crystal; space group; functional; dE_g/dP [meV/GPa]; computed ∂Eg/∂(ln V) [eV]; computed hydrostatic deformation potential of the lowest direct gap (dE/d ln V) [eV]; bulk modulus (K) [GPa]
Ba2SSb2Sr2; I4/mmm; r2SCAN+rVV10; -39.4; 1.41; 1.33; 35.7